Computed values

Calculations on IrAg2Na3O6 (C2/m) with r²SCAN yield a volume of the conventional unit cell of 299.3 Å³ and a number of formula units Z of 2.